Simulation summary

Calculations on D019 WCo$_{3}$ (+0.8% biaxial strain in the (10-10) plane) with PET-OMat-S (machine-learned potential) yield a strain-induced change in total energy of 2.235 meV per atom and an average in-plane stress (tensile positive) of 3.850 GPa.
With r2SCAN, we obtain for MgSnO3 [P21/m] (-2.4% uniaxial strain along [010]) a strain-induced change in total energy of 5.473 meV per atom and a uniaxial stress σ (positive in tension) of -5.667 GPa.
With rigid-ion Morse (force field), we obtain for Al$_{2}$Ti$_{2}$O$_{7}$ [C2/c] (+1.5% uniaxial strain along [001]) a strain-induced change in total energy of 1.277 meV per atom and a uniaxial stress σ (positive in tension) of 2.335 GPa.
With SevenNet-0 (machine-learned potential), we obtain for Y$_{2}$CuZn$_{4}$Ga$_{3}$ [P$\bar{4}$m2] (-1% biaxial strain in the (100) plane) a strain-induced change in total energy of 0.702 meV per atom and an average in-plane stress (tensile positive) of -0.653 GPa.